GaTa2F11 in Ibam / r2SCAN / computed minimum direct band gap 3.78 eV / computed E_g (with SOC) 3.64 eV
LuHCl in R-3m / HSE06 + SOC / thermoelectric power of the undoped crystal at 300 K -21 μV/K / thermoelectric power of the undoped crystal at 600 K -29 μV/K / thermoelectric power of the undoped crystal at 900 K -32 μV/K
SrNb2V2O11 in Cm / r2SCAN shifted to the HSE06 gap / direct absorption edge (α = 1 μm⁻¹) 3.96 eV / computed excess of the optical onset over the energy gap 0.26 eV / direct absorption edge (α = 10 μm⁻¹) 4.39 eV / 589 nm absorption coefficient due to k-conserving transitions 0.00 per μm / ideal solar cell efficiency for a 0.5 μm thick absorber with direct absorption only 0.2 %
melt-quenched amorphous zirconium-tantalum-nickel (59 at.% Zr, 34 at.% Ta and 7 at.% Ni) / r2SCAN (remark: a learned potential made the glass) / mass density (ρ) 9.58 g/cc
NaLiSiF6 in P312 / r2SCAN / vibrational Helmholtz free energy at 50 K 68 meV per atom / vibrational Helmholtz free energy at 100 K 66 meV per atom / vibrational Helmholtz free energy at 200 K 57 meV per atom / vibrational Helmholtz free energy at 298 K 40 meV per atom / vibrational Helmholtz free energy at 600 K -46 meV per atom / vibrational Helmholtz free energy at 1000 K -215 meV per atom
Ga4NPAs2 in Pm / MACE-MPA-0 (machine-learned potential) / average volume per atom 19.7 Å³ per atom
BaAg2Pa2O7 in Immm / r2SCAN shifted to the HSE06 gap / direct absorption edge (α = 1 μm⁻¹) 3.18 eV / computed excess of the optical onset over the energy gap 0.33 eV / direct absorption edge (α = 10 μm⁻¹) 4.35 eV / 589 nm absorption coefficient due to k-conserving transitions 0.00 per μm / ideal solar cell efficiency for a 0.5 μm thick absorber with direct absorption only 3.6 %
Al3PAs2 in P6_3mc / PBEsol / lowest ω_opt(Γ) (< 0 if imaginary) 44.90 1/cm / orientationally averaged electronic relative permittivity ε_r,∞ 9.160 / average lattice thermal conductivity at 300 K 39.23 W m⁻¹ K⁻¹ / lattice thermal conductivity perpendicular to the c axis at 300 K 44.43 W m⁻¹ K⁻¹ / c-axis lattice thermal conductivity at 300 K 28.81 W m⁻¹ K⁻¹ / orientation-averaged phonon thermal conductivity at 300 K for isotopically pure material 39.23 W m⁻¹ K⁻¹
Nd2InNbO7 in Imma / r2SCAN+rVV10 / bulk modulus B 177 GPa
HfTi2Se4 in C2/m / r2SCAN / magnitude of e²qQ/h at the Ti site 13.8 MHz / frequency of the uppermost Ti NQR line 2.69 MHz
Zn2CrO4 in C2/c, constrained to the Zn2WO4 lattice / BLYP / magnetization M 0.29 μ_B/atom
Ba5Bi2P in C2/c / r2SCAN+rVV10 / Ba 5d contribution to N(E_F) in states per eV per Ba atom 0.087 / Bi 6s contribution to N(E_F) in states per eV per Bi atom 0.003 / Bi 6p contribution to N(E_F) in states per eV per Bi atom 0.032 / P 3p contribution to N(E_F) in states per eV per P atom 0.023
Li4FePdO6 in C2 / r2SCAN+U shifted to the HSE06 gap / computed excess of the optical onset over the energy gap 0.19 eV / direct absorption edge (α = 10 μm⁻¹) 1.53 eV / 589 nm absorption coefficient due to k-conserving transitions 1.8 per μm / ideal solar cell efficiency for a 0.5 μm thick absorber with direct absorption only 25.7 %
BaIn2GaGe in Imm2 / r2SCAN / main component V_zz of the EFG tensor at Ba -2.39 ×10²¹ V/m² / η_Q(Ba) 0.80 / magnitude of e²qQ/h at the Ba site 13.6 MHz / frequency of the uppermost Ba NQR line 7.52 MHz / main component V_zz of the EFG tensor at Ga -5.02 ×10²¹ V/m² / η_Q(Ga) 0.92
Sc3MgN in C2/m / r2SCAN / n(Sc 3d) per atom summed over filled states 1.8 / Sc 3d-band center vs. E_F (occupied states) -1.55 eV / n(N 2p) per atom summed over filled states 4.2 / N 2p-band center vs. E_F (occupied states) -4.27 eV
BaCaCrF7 in P2/c / r2SCAN+U and HSE06 / frequency of the most intense IR-active phonon 530 1/cm / integrated IR intensity (strongest peak) 251 km/mol / infrared intensity sum 2654 km/mol / frequency of the highest polar LO mode 625 1/cm